DFT results

According to PET-OMat-S (machine-learned potential), Ce₂N₂Se (space group P3̄m1, no. 164) has a volume of the conventional unit cell (Z = 1) of 94.03 Å³. According to r2SCAN+rVV10, Sr₂Ge₂SeS₃ (space group P2₁, no. 4) has a volume of the conventional unit cell of 386.9 Å³ and a number of formula units Z of 2. At the rSCAN level, the Mg-Sc-Sn compound Mg₂ScSn (space group P4/mmm, no. 123) shows a volume of the conventional unit cell (Z = 1) of 86.28 Å³. According to DFT (PBE), La2Co12As7 (space group P-6) has a volume of the conventional unit cell of 294.6 Å³, a number of formula units Z of 1 and a volume per atom of 14.03 Å³.